DFT results

Within r²SCAN, RbNF$_6$ in R$\bar{3}$ is found to have a F quadrupolar asymmetry parameter η$_Q$ of 0.03.
YbRuIrSi$_2$ in I$\bar{4}$m2 was studied in r²SCAN, where its Ru quadrupolar asymmetry parameter η$_Q$ equals 0.00, its principal EFG component V$_{zz}$ at the Si site equals 1.39 ×10²¹ V/m² and its Si quadrupolar asymmetry parameter η$_Q$ equals 0.53.
HfAuGa$_2$ in P4/mmm was studied in r²SCAN, where its Hf quadrupolar asymmetry parameter η$_Q$ equals 0.00, its principal EFG component V$_{zz}$ at the Ga site equals 9.19 ×10²¹ V/m² and its Ga quadrupolar asymmetry parameter η$_Q$ equals 0.09.
BaHCl in P4/nmm was studied in r²SCAN, where its Cl quadrupolar asymmetry parameter η$_Q$ equals 0.00, its absolute value of the nuclear quadrupole coupling constant of chlorine equals 1.90 MHz and its highest nuclear quadrupole resonance frequency of chlorine equals 0.951 MHz.
Within r2SCAN+rVV10, Bi$_2$MgSe$_4$ in Fd$\bar{3}$m is found to have a Se quadrupolar asymmetry parameter η$_Q$ of 0.00.
La$_2$NiGa$_4$Sn$_2$ in I4/mmm was studied in r²SCAN, where its Ga quadrupolar asymmetry parameter η$_Q$ equals 0.40, its absolute value of the nuclear quadrupole coupling constant of gallium equals 4.05 MHz, its highest nuclear quadrupole resonance frequency of gallium equals 2.08 MHz, its principal EFG component V$_{zz}$ at the Sn site equals 3.57 ×10²¹ V/m² and its Sn quadrupolar asymmetry parameter η$_Q$ equals 0.00.
WFeRhIr in I$\bar{4}$m2 was studied in r²SCAN, where its W quadrupolar asymmetry parameter η$_Q$ equals 0.00, its principal EFG component V$_{zz}$ at the Fe site equals 3.52 ×10²¹ V/m², its Fe quadrupolar asymmetry parameter η$_Q$ equals 0.00, its principal EFG component V$_{zz}$ at the Rh site equals 2.08 ×10²¹ V/m² and its Rh quadrupolar asymmetry parameter η$_Q$ equals 0.00.
L11 CoPt in R$\bar{3}$m was studied in r²SCAN, where its Co quadrupolar asymmetry parameter η$_Q$ equals 0.00.